Simulation summary

When Co2FeSi (Fm-3m, #225) is calculated with AM05, the conventional cell volume (16 atoms) is 169.9 Å³.
We ran r2SCAN+rVV10 on TaOICl (C2/m, #12) and found that its conventional cell volume is 382.6 Å³ and its number of formula units Z is 4.
When VF4 (P21/c, #14) is calculated with r2SCAN+U+rVV10, the conventional cell volume is 120.8 Å³ and the number of atoms in the cell is 10.
When ZnCd2Se3 (P3m1) is calculated with r2SCAN, the conventional cell volume is 320.9 Å³, the number of atoms in the cell is 12 and the volume per atom is 26.74 Å³.
When ThNAt (P4/nmm) is calculated with r2SCAN+D3(BJ), the conventional cell volume is 165.2 Å³ and the number of atoms in the cell is 6.
We ran MACE-MPA-0 (machine-learned potential) on Hf2Ni2Sn (P4/mbm, #127) and found that its conventional cell volume is 168.7 Å³, its number of atoms in the cell is 10 and its volume per atom is 16.87 Å³.
We ran SevenNet-l3i5 (machine-learned potential) on CuIn2Sn2 (C2/c) and found that its conventional cell volume (20 atoms) is 486.4 Å³ and its volume per atom is 24.32 Å³.
We ran r2SCAN on Ga5N2As3 (R3m) and found that its conventional cell volume (hexagonal axes) is 539.0 Å³ and its number of atoms in the cell is 30.
When LiMnF3 (Pccn) is calculated with MACE-MPA-0 (machine-learned potential), the conventional cell volume (40 atoms) is 494.5 Å³.
When ScHfC2 (P63/mmc) is calculated with LDA, the conventional cell volume is 96.59 Å³, the number of formula units Z is 2 and the volume per atom is 12.07 Å³.
When SrRh2P2 (P3221, #154) is calculated with PBEsol+U, the conventional cell volume is 271.2 Å³, the number of formula units Z is 3 and the volume per atom is 18.08 Å³.
When orthorhombic CrB is calculated with PBE, the conventional cell volume is 66.80 Å³, the number of atoms in the cell is 8 and the volume per atom is 8.350 Å³.
We ran LDA on HfSnO4 (Pmmm, #47) and found that its conventional cell volume is 144.7 Å³, its number of formula units Z is 2 and its volume per atom is 12.06 Å³.
When Ti2ZnSn (I4/mmm, #139) is calculated with LAK, the conventional cell volume (8 atoms) is 142.5 Å³.
We ran SevenNet-l3i5+D3(BJ) (machine-learned potential) on Cl (P21/c, #14) (remark: doubtful: it relaxed to a cell whose proportions differ from the given one's by over 8%) and found that its conventional cell volume is 112.3 Å³ and its number of atoms in the cell is 4.
When TaSi2 (I4/mmm, #139) is calculated with r2SCAN, the conventional cell volume is 87.17 Å³ and the number of atoms in the cell is 6.